First-principles data

orthorhombic CuGe₂P₃ [Imm2, No. 44] was studied in PET-OMAD-S (machine-learned potential), where its unit-cell volume equals 227.6 Å³, its number of atoms in the cell equals 12 and its volume per atom equals 18.96 Å³.